manganese tungstate [P2/c] by r²SCAN+U+rVV10 → volume of the conventional unit cell (Z = 2) 137.5 Å³
B$_2$NP [P3m1] by RPBE → volume of the conventional unit cell 36.00 Å³, number of atoms in the cell 4
CaFeAs$_2$ [P4/nmm] by DFT (r2SCAN) → unit-cell volume (8 atoms) 159.8 Å³
Ga$_3$AlPAs$_3$ [Pmm2] by MACE-MPA-0 (machine-learned potential) → volume of the unit cell (8 atoms) 182.8 Å³
Li$_2$MnTeO$_6$ [Pnn2] by DFT-PBE → cell volume (20 atoms) 205.6 Å³, volume per atom 10.28 Å³
TaF3 [Pm-3m] by r²SCAN+rVV10 → unit-cell volume 70.04 Å³, number of formula units Z 1
ZnInAlSe4 [I-4] by DFT (r2SCAN) → conventional cell volume 364.1 Å³, number of formula units Z 2, volume per atom 26.01 Å³
LaAlCO [R$\bar{3}$m] by DFT-PBEsol → conventional cell volume (hexagonal axes) 362.8 Å³, number of formula units Z 6, volume per atom 15.12 Å³
Zr$_2$NiPb [P2$_1$/m] by DFT-PBEsol → volume of the unit cell (8 atoms) 161.2 Å³
InTi$_3$S$_6$ [P$\bar{3}$1m] by DFT (r2SCAN) → unit cell volume (10 atoms) 232.6 Å³
tetragonal InTe [I4/mcm] by DFT-PBE → volume of the conventional unit cell (16 atoms) 538.5 Å³
Ge6TeSe5 [Cm] by SevenNet-0 (machine-learned potential) → conventional cell volume 606.5 Å³, number of formula units Z 2
InAl3N3Sb [Pm] by SevenNet-0 (machine-learned potential) (remark: doubtful: it relaxed to a cell whose proportions differ from the given one's by over 8%) → unit cell volume 135.5 Å³, number of formula units Z 1
Na2TiWN4 [I-4] by r²SCAN+SOC → conventional cell volume (16 atoms) 235.7 Å³
Pb$_3$WS$_6$ [Fm$\bar{3}$m] by DFT (r2SCAN) → unit cell volume (Z = 4) 1033 Å³
NaCuC$_2$ [P4/mmm] by DFT-PBEsol → cell volume V (4 atoms) 68.00 Å³, volume per atom 17.00 Å³
NaSrScF$_6$ [P312] by DFT-PBEsol → volume of the conventional unit cell 138.8 Å³, number of atoms in the cell 9, volume per atom 15.42 Å³
SrCaHfRuO$_6$ [I$\bar{4}$] by MACE-MPA-0 (machine-learned potential) → volume of the unit cell 257.6 Å³, number of atoms in the cell 20
ScGaO$_3$ [C2/m] by DFT (r2SCAN) → unit cell volume (20 atoms) 235.6 Å³, volume per atom 11.78 Å³
LaNb$_2$Co$_9$ [R$\bar{3}$m] by DFT (r2SCAN) → unit cell volume (hexagonal axes, Z = 3) 490.7 Å³, volume per atom 13.63 Å³
PtCu$_2$Au [Pmmm] by DFT (r2SCAN) → cell volume 55.84 Å³, number of atoms in the cell 4
L12 Ni3Pt [Pm-3m] by DFT-PBEsol → cell volume (Z = 1) 46.78 Å³
TiNbAl$_6$ [C2/m] by PET-OMat-S (machine-learned potential) → volume of the conventional unit cell (16 atoms) 255.2 Å³
Sr$_2$ScO$_3$Cl [P4/nmm] by r²SCAN+rVV10 → unit cell volume (14 atoms) 231.8 Å³
PdPtF$_6$ [R$\bar{3}$] by DFT-PBEsol → cell volume (hexagonal axes) 317.8 Å³, number of formula units Z 3
ZnCdAs$_2$P$_2$ [P1] by GAM → conventional cell volume 142.3 Å³, number of atoms in the cell 6
M-type LuTaO4 [C2/c] by PET-MAD-S 1.6 (machine-learned potential) → unit cell volume 282.7 Å³, number of formula units Z 4
LiLuPdSn [F-43m] by HISS+SOC → unit cell volume 289.8 Å³, number of atoms in the cell 16
Ta$_3$NbPbB$_4$ [Immm] by DFT (r2SCAN) → cell volume (Z = 4) 482.4 Å³
Nb$_6$Pt$_3$Cu$_2$Ni [C2/m] by DFT (r2SCAN) → unit cell volume (Z = 2) 369.7 Å³, volume per atom 15.41 Å³
Ba$_2$NiB$_6$O$_{12}$ [R$\bar{3}$] by DFT-PBEsol → volume of the conventional unit cell (hexagonal axes) 702.8 Å³, number of atoms in the cell 63
AuBi [P4/mmm] by PET-OMat-S (machine-learned potential) → cell volume 48.19 Å³, number of formula units Z 1